Computed values

Task: estimate the r²SCAN result for CuAu-ordered copper gallium sulfide (P-4m2).
Answer: total magnetic moment 0.00 μB per formula unit

Task: estimate the r2SCAN+rVV10 result for Al6Ge5 (R-3c).
Answer: total spin moment per formula unit 0.00 μB

Task: estimate the HSE06 result for Ba4Zr3TiO12 (P4/mmm).
Answer: total spin moment 0.00 μB per formula unit

Q: What does r²SCAN give for Na3AuGa4Si8O24 (P2)?
A: The net moment is 0.00 μB per formula unit.

Task: estimate the r2SCAN+rVV10 result for Co3GeO4 (I-42m) (remark: another spin order may be lower).
Answer: total magnetic moment per formula unit 7.31 μB

Q: What does vdW-DF2 give for Ba2Cu3O4Cl2 (I4/mmm)?
A: The net magnetic moment is 0.80 μB per formula unit.

Task: estimate the B3LYP result for Ba7LuW8O32 (I-4) (remark: the magnetic order is undecided).
Answer: total magnetic moment 1.00 μB per formula unit

Task: estimate the r²SCAN result for VMn2Si (Fm-3m) (remark: doubtful).
Answer: net moment 1.0 μB/formula unit

Q: What does PBE+U give for LiBaV2O6 (P4/mmm) (remark: another spin order may be lower)?
A: The net moment is 1.0 μB/formula unit.

Q: What does r2SCAN+rVV10 give for Y2NbS5 (C2/c)?
A: The total spin moment is 0.00 μB/formula unit.

Q: What does r2SCAN+rVV10 give for Al(NO3)2F (P4bm)?
A: The total magnetic moment is 0.00 μB per formula unit.

Task: estimate the r²SCAN result for LuReOsSi2 (I-4m2).
Answer: total spin moment per formula unit 0.69 μB

Q: What does HSE06 give for Cs2CeO3 (Cmc2_1)?
A: The total magnetic moment is 0.00 μB/formula unit.

Q: What does r²SCAN give for Hf3NbC4 (Pm-3m)?
A: The magnetic moment is 0.00 μB per formula unit.

Task: estimate the r²SCAN result for Tm5As2S4 (P2/m) (remark: 4f moments left out).
Answer: total spin moment per formula unit 0.00 μB

Q: What does TM give for FeBi2 (I4/mcm) (remark: other calculations of this phase find no net moment)?
A: The magnetic moment is 2.43 μB/formula unit.